DFT results

compound, space group, theory, result, experiment
LaSeH, P-6m2, DFT-PBEsol, ε(0) 13.2, -
LaIrZn, P-62m, DFT (r2SCAN), volume per atom 20.8 A^3/atom, -
rock-salt cobalt(II) oxide, Fm-3m, DFT-PBE, spin moment per Co atom 2.35 μ_B, "ordered moment 3.8 μB (NaCl type, for Co, extrapolated to 0 K)"
VN3S2Br2, P-1, hybrid DFT (HSE06), calculated band gap E_g 1.56 eV, -
Sr2NiAg, P63/mmc, MACE-MPA-0 (machine-learned potential), formation energy per atom -0.09 eV/atom, -
Sr2IrC, I-42d, DFT (r2SCAN), elastic stiffness constant C11 80.3 GPa; elastic stiffness constant C12 5.7 GPa; elastic stiffness constant C13 9.4 GPa; elastic stiffness constant C33 344 GPa; elastic stiffness constant C44 7.7 GPa; elastic stiffness constant C66 20.9 GPa, -
RhCuB, Fdd2, DFT (r2SCAN), DOS at E_F 0.23 per eV per atom, -
CsScSe4, P4/nbm, r2SCAN+rVV10, distance to the convex hull 34 meV atom⁻¹; atomisation energy per atom 3.88 eV/atom; ρ 5.03 g cm⁻³, -